{"compound": "Li3InU3Se8", "space_group": "R-3m", "method": "r2SCAN", "E_form [eV atom⁻¹]": -1.41}
{"compound": "telluronevskite (Bi3TeSe2)", "system": "neutral V_Se, 2d (1/3, 2/3, z) with z = 0.06, Se-rich chemical potentials", "method": "r²SCAN+rVV10", "unrelaxed E_form [eV]": 1.99}
{"compound": "Sr2IrPd3Sb4", "space_group": "#115", "method": "r2SCAN", "Sr 4d projected DOS at the Fermi level (states/eV per Sr atom)": 0.40, "Ir 5d projected DOS at the Fermi level (states/eV per Ir atom)": 1.17, "Pd 4d projected DOS at the Fermi level (states/eV per Pd atom)": 0.28, "Sb 5s projected DOS at the Fermi level (states/eV per Sb atom)": 0.058, "Sb 5p projected DOS at the Fermi level (states/eV per Sb atom)": 0.46}
{"compound": "La2Pd4In3", "space_group": "#64", "method": "r2SCAN", "electron occupation of the 5s subshell per indium atom": 1.1, "centre of gravity of the occupied In 5s states with respect to the Fermi energy [eV]": -5.95, "electron occupation of the 5p subshell per indium atom": 2.1, "centre of gravity of the occupied In 5p states with respect to the Fermi energy [eV]": -2.64}
{"compound": "YInS3", "space_group": "Pnma", "system": "temperature: 300", "method": "r2SCAN", "largest principal value of the r2SCAN BTE lattice thermal conductivity tensor at 300 K [W/(m·K)]": 2.66, "Tr(κL)/3 of the isotopically pure material at 300 K (BTE, r2SCAN functional) [W/(m·K)]": 1.64, "four-phonon (4ph) share of scattering among the phonons responsible for heat transport at 300 K from the Peierls–Boltzmann equation in r2SCAN [%]": 9.8, "phonon mean free path at 50% cumulative lattice thermal conductivity at 300 K (BTE, r2SCAN) [nm]": 11.3, "aa component of the lattice thermal conductivity tensor at 300 K (BTE with r2SCAN force constants) [W/(m·K)]": 1.09, "b-axis κl at T = 300 K obtained by solving the BTE with the r²SCAN functional [W/(m·K)]": 2.66}
{"compound": "AgCuAsO4", "space_group": "#82", "method": "HSE06", "calculated minimum direct band gap [eV]": 2.96}
{"compound": "KNaN2Cl", "space_group": "#12", "method": "PET-MAD-S 1.6 (machine-learned potential)", "speed of sound (shear waves, polycrystal) [km s⁻¹]": 2.612, "Debye temperature from elastic wave velocities [K]": 318.2}
{"compound": "Na(CH4ON2)Cl·H2O", "space_group": "C2", "system": "electrons", "method": "HSE06 + spin-orbit coupling", "S (300 K, doping 1e+18 cm⁻³) [uV/K]": -422, "S (300 K, doping 1e+19 cm⁻³) [uV/K]": -230, "S (300 K, doping 1e+20 cm⁻³) [uV/K]": -78}